Simulation summary

r2SCAN+U gives rhombohedral Sr6YFe(BO3)6 (R-3, rhombohedral) a cell volume (hexagonal axes, 96 atoms) of 1184 Å³ and a volume per atom of 12.33 Å³.